Simulation summary

At the r²SCAN + spin-orbit coupling level, triclinic lithium strontium hafnium chloride Li2SrHfCl8 (space group P-1) shows a band gap Eg including spin-orbit coupling (r2SCAN) of 4.01 eV.
According to PET-OMat-S (machine-learned potential), orthorhombic ordered Nb0.5Ta0.5Mo2 (space group Cmmm) (+3% shear strain between [100] and [001]) has a lowest ω_opt(Γ) (< 0 if imaginary) of 152.6 cm⁻¹.
At the DD-RSH-CAM level, a Ga antisite on the Mg site in tetragonal silver magnesium gallium telluride AgMg2GaTe4 (space group I-42m) (remark: further charges may be stable) shows a (+/−) thermodynamic transition level above the valence band edge of 2.07 eV and a (+/−) thermodynamic transition level below the conduction band edge of 0.59 eV.
At the r²SCAN+U level, rhombohedral CaCo(CO3)2 (space group R-3) (at 600 K) shows a frequency below which phonons contribute 50% of κL in 100 nm grains of 92 cm⁻¹ and a frequency below which phonons contribute 90% of κL in 100 nm grains of 228 cm⁻¹.
According to r²SCAN with HSE06 band edges, a Hf5Si3/Si(110) Schottky contact, with Li segregated at the interface (remark: this method failed its lab check) has an n-type Schottky barrier of 0.56 eV and a p-type Schottky barrier of 0.56 eV.
At the r²SCAN+rVV10 level, melt-quenched amorphous germanium-tellurium-selenium (17 at.% Ge, 33 at.% Te and 50 at.% Se) (remark: a learned potential made the glass; its conductivities tend to be high) shows a Cahill–Pohl κ_min at room temperature of 0.24 W/m·K, a κ_min (Cahill-Pohl, high-T limit) of 0.25 W/m·K, a compressional wave velocity of 2.16 km s⁻¹ and a transverse sound velocity of 1.17 km s⁻¹.
At the DD-RSH-CAM level, an O vacancy in cubic ordered Mg0.75Zn0.25O (space group Pm-3m) (site 3d at 0.5 0 0) (remark: further charges may be stable) shows a (2+/+) thermodynamic transition level above the valence band edge of 3.17 eV, a (2+/+) thermodynamic transition level below the conduction band edge of 3.00 eV, a (+/0) thermodynamic transition level above the valence band edge of 3.85 eV and a (+/0) thermodynamic transition level below the conduction band edge of 2.32 eV.
At the r²SCAN+rVV10 level, monoclinic gallium selenide Ga2Se5 (space group C2/m) shows an E_f of -0.46 eV per atom.
At the r2SCAN meta-GGA level, trigonal palladium gold germanide PdAuGe2 (space group P-3m1) shows an average Bader charge of Pd of -0.35 e, an average Bader charge of Au of -0.52 e and an average Bader charge of Ge of 0.43 e.
According to r2SCAN meta-GGA, cubic Fe-Rh-Cu compound FeRh2Cu (space group Fm-3m) has a modulus of elasticity in shear of 74.3 GPa, an E of 200 GPa, a Poisson's coefficient ν of 0.34, a calculated density of 10.4 g/cm^3, a B of 212 GPa and an A^U of 3.0.
At the r2SCAN meta-GGA level, orthorhombic barium scandium oxide Ba2Sc2O5 (space group Pbam) shows a length of lattice vector a of 5.967 Å, a unit-cell edge length b of 11.81 Å and a lattice constant c of 3.997 Å.
According to r²SCAN+rVV10, melt-quenched amorphous Si21.3Ge12O66.7 (remark: a learned potential made the glass) has a mass density (ρ) of 2.77 g/cm^3.
According to EAM (force field), tetragonal W-Pt compound WPt8 (space group I4/mmm) (remark: without LO-TO splitting) has a highest phonon wavenumber at q = 0 (without LO–TO splitting) of 149 cm⁻¹.
According to Boltzmann equation in PET-MAD, on a structure that the potential relaxed and DFT didn't, TaFeAs (space group F-43m) (temperature: 300) has an average lattice thermal conductivity at room temperature from the Boltzmann transport equation with a machine-learned potential of 23.18 W/m·K, a lattice thermal conductivity (LTC) along the highest-LTC direction, MLFF-based BTE, 300 K of 23.18 W/m·K, a LTC in the most thermally resistive direction at room temperature from the phonon Boltzmann equation with MLIP force constants of 23.18 W/m·K, a ratio of maximum to minimum directional lattice thermal conductivity at room temperature from the Boltzmann transport equation with a machine learning interatomic potential of 1.00, a mean phonon thermal conductivity κph at room temperature for isotopically pure material (Boltzmann transport, machine-learned force field) of 23.26 W/m·K and a mode-averaged relative phonon linewidth ⟨Γ/ω⟩ (MLFF + BTE, 300 K) of 0.50 %.
According to r2SCAN meta-GGA, tetragonal Ru-Rh-Ga compound Ru2RhGa3 (space group P4/mmm) has a ρλ product along the least favorable axis of 13.1 ×10⁻¹⁶ Ω m².
According to r²SCAN+rVV10, tetragonal Rb2TeBr2Cl4 (space group I4/m) has a B/G of 2.42, a longitudinal speed of sound of 2.64 km s⁻¹, a shear-wave speed cs of 1.36 km s⁻¹, a mean sound velocity vm of 1.53 km s⁻¹, a T_Debye of 145 K and a minimum lattice thermal conductivity κ_min of 0.30 W/m·K.
At the r²SCAN + spin-orbit coupling level, p-type carriers in orthorhombic perovskite yttrium indium oxide shows a Seebeck coefficient at room temperature and a carrier concentration of 1e+18 cm⁻³ of 544 μV K⁻¹, a Seebeck coefficient at room temperature and a carrier concentration of 1e+19 cm⁻³ of 348 μV K⁻¹, a Seebeck coefficient at room temperature and a carrier concentration of 1e+20 cm⁻³ of 168 μV K⁻¹ and a Seebeck coefficient at room temperature and a carrier concentration of 1e+21 cm⁻³ of 84 μV K⁻¹.
At the r2SCAN meta-GGA level, Ta2N (space group P-31m) shows a plasma energy ħω_p of 4.0 eV, a square root of the mean-square Fermi velocity of 0.53 ×10⁶ m/s, a spin-summed Fermi-level DOS of 0.29 per eV per atom, an electron–phonon coupling constant λ of 0.40, a transport electron-phonon coupling constant of 0.42 and a λtr-weighted median phonon energy of 15 meV.
At the HSE06 hybrid DFT level, a random alloy of PdSSe (space group Pbca) shows a smallest direct gap among the calculated k-points of 1.49 eV and a theoretical band-gap bowing of -0.33 eV.
At the r2SCAN meta-GGA level, Na2U2ZrS6 (space group C2/m) shows a magnitude of the Zr quadrupole coupling constant of 10.6 MHz and a highest zero-field quadrupole resonance frequency of the Zr nuclei of 3.18 MHz.
According to DFT (PBEsol), triclinic ordered BeSn0.5Ge0.5P0.5As1.5 (space group P1) (at 1 GPa) has an electron effective mass of 0.30 m_0.
At the r2SCAN meta-GGA level, tetragonal Rh-Pd-Ga compound RhPdGa2 (space group P4/mmm) shows an E_f of -0.60 eV per atom.
According to HSE06+D3(BJ), monoclinic NiNb2S4Se2 (space group C2/m) (+2.4% shear strain between [001] and [010]) has an electronic density of states near the Fermi level (within about 0.2 eV) of 0.140 states/eV per atom.
According to r2SCAN meta-GGA, triclinic BaZn2(BO3)2 (space group P-1) has a total (electronic + ionic) dielectric constant of 11.6.